Simulation summary

[DFT-r2SCAN] monoclinic FeTh2Se5 (space group No. 15): 46 component of the elastic stiffness tensor in Voigt notation = 0.0 GPa